Calculated properties

| formula | symmetry | system | method | result |
|---|---|---|---|---|
| RbDyO2 | #166 | T = 300 K | r²SCAN | median group speed of heat-carrying modes in the direction of poorest heat conduction 1.6 km/s; median phonon lifetime (heat-carrying modes, minimum-κ direction) 12 ps |
| GaIrS3 | #11 | T = 300 K | r2SCAN+rVV10 | median group speed of heat-carrying modes in the direction of poorest heat conduction 1.2 km/s; median phonon lifetime (heat-carrying modes, minimum-κ direction) 130 ps |
| AcOCl | #129 | T = 300 K | r²SCAN | median phonon group velocity (heat-carrying modes, κ_max direction) 1.7 km/s; median lifetime of phonons carrying heat along the best-conducting direction 9.5 ps |
| Ge2SbSe3 | #11 | T = 300 K | r2SCAN+rVV10 | median phonon group velocity (heat-carrying modes, κ_max direction) 1.5 km/s; median lifetime of phonons carrying heat along the best-conducting direction 6.4 ps |
| IrSF | #160 | T = 600 K | r2SCAN+rVV10 | median phonon group velocity (heat-carrying modes, κ_max direction) 2.5 km/s; median lifetime of phonons carrying heat along the best-conducting direction 12 ps |
| RbBe2(BO3)F2 | #155 | T = 300 K | r²SCAN | median phonon group velocity (heat-carrying modes, κ_max direction) 3.0 km/s; median lifetime of phonons carrying heat along the best-conducting direction 1.1 ps |